DFT results

With r²SCAN, we obtain for NpLi<sub>2</sub>K<sub>2</sub>O<sub>4</sub> (C2/m, monoclinic) a hole mass (at 12° from c) of 39 m_e.
With r2SCAN+rVV10, we obtain for C<sub>12</sub>H<sub>12</sub>N<sub>2</sub>O<sub>8</sub>S (P-1, triclinic) a hole mass (at 7° from c) of 48 m_e.
With r²SCAN, we obtain for AlZn<sub>2</sub>AsO<sub>6</sub> (C2/c, monoclinic) a hole mass (at 14° from the normal to the bc plane) of 1.4 m_e, a hole mass (along b) of 6.8 m_e and a hole mass (at 14° from c) of 8.5 m_e.
With r²SCAN, we obtain for Ca3Ga2Sn2SiO12 (I41/acd) a hole mass (in the ab plane) of 4.9 m_e and a hole mass (along c) of 2.0 m_e.
With r2SCAN+rVV10, we obtain for SnMgNa<sub>2</sub>Se<sub>4</sub> (C2, monoclinic) a hole mass (along b) of 0.61 m_e, a hole mass (at 3° from the normal to the ab plane) of 1.1 m_e and a hole mass (at 3° from a) of 2.2 m_e.
Calculations on BiScO3 (R3c) with r²SCAN yield a hole mass (in the ab plane) of 3.9 m_e and a hole mass (along c) of 4.0 m_e.
Calculations on KCs<sub>3</sub>Sb<sub>2</sub>O<sub>5</sub> (Cm, monoclinic) with r2SCAN+rVV10 yield a hole mass (at 20° from a) of 1.3 m_e, a hole mass (along b) of 3.3 m_e and a hole mass (at 20° from the normal to the ab plane) of 3.4 m_e.
Calculations on PdSi<sub>64</sub> (R-3m, rhombohedral) with r²SCAN yield a hole mass (in the ab plane) of 0.24 m_e and a hole mass (along c) of 0.95 m_e.
Calculations on ZnAcSbO<sub>5</sub> (C2/c, monoclinic) with r²SCAN yield a hole mass (at 2° from [101]) of 1.8 m_e, a hole mass (along b) of 2.2 m_e and a hole mass (at 7° from [10−1]) of 4.4 m_e.
With r2SCAN+U, we obtain for MnO2 (Pbcn) a hole mass (along a) of 1.3 m_e, a hole mass (along b) of 2.6 m_e and a hole mass (along c) of 2.9 m_e.
Calculations on RbCuIrCl6 (C2) with r2SCAN+rVV10 yield a hole mass (along b) of 4.7 m_e, a hole mass (normal to the bc plane) of 9.5 m_e and a hole mass (along c) of 12 m_e.
Calculations on Y3ScC2S2 (P3m1) with r²SCAN yield a hole mass (in the ab plane) of 0.55 m_e and a hole mass (along c) of 0.46 m_e.